Calculated properties

compound; space group; functional; remark; net magnetic moment [μB per formula unit]
ScAsO3; P21/m; r2SCAN; -; 0.00
Rb₂Cu₃O₄; C2/m; r2SCAN+U; -; 0.00
C14 TiZn₂; P6₃/mmc; r2SCAN; -; 1.38
Gd₃(SeO₃)₄F; P6₃mc; r2SCAN; -; 21.0
GeSi₄C₅; Cmc2₁; r2SCAN+rVV10; -; 0.00
HgBeSe2; Pna21; r2SCAN+rVV10; -; 0.00
BaGa2Ge4; C2/m; PBEsol; -; 0.00
Nb₂BeGe; Amm2; r2SCAN; -; 0.00
YTiSi; P4/nmm; r2SCAN; -; 0.21
VZnAl₂; I4/mmm; r2SCAN; -; 1.0
V₂OsC; P6₃/mmc; r2SCAN; -; 0.00
CuMgP2O7; P-1; r2SCAN; -; 0.00
SrY₃Pt₂As₄; R3m; r2SCAN; -; 0.00
GdAgGe2O6; C2/c; PBE+U; another spin order may be lower; 7.0
PdCrO₂ delafossite; -; r2SCAN; not the ground state; 2.91
Li₃Lu₄AuO₈; Pm; HSE06; -; 0.00
Gd₅Pb₃; P6₃/mcm; r2SCAN; -; 38.07
Mn₂SnS₄; Cmmm; LDA; -; 0.00
perovskite RbMnF3; Pm-3m; r2SCAN+U; -; 0.00
Ni₇Mg; Fm3̄m; PBEsol; -; 2.96
MgTe; P4₂/mnm; r2SCAN+rVV10; -; 0.00
WS₃; Im3̄; r2SCAN; -; 0.00
AgTa₃O₈; C2/c; r2SCAN; -; 0.00
Gd₂CoAl₄Ge₂; I4/mmm; N12; other calculations of this phase find no net moment; 13.72
ZrCuSn; P6₃mc; r2SCAN; -; 0.00
RbErTe₂; R3̄m; PBEsol+SOC; other calculations of this phase find no net moment; 2.63
Tl₃GdBr₆; C2; r2SCAN+rVV10; -; 7.0
CaAg₂Zn₂; I4/mmm; r2SCAN; -; 0.00
NaNi₃O₅; P2₁/m; r2SCAN; -; 0.00
Zr₂Mn₃Ga; P6₃/mmc; PBEsol; -; 0.00
Mn₂Pt₆Ni; Fmmm; r2SCAN; not the ground state; 10.08
CoNiB; Fmmm; PBE; other calculations of this phase find no net moment; 0.59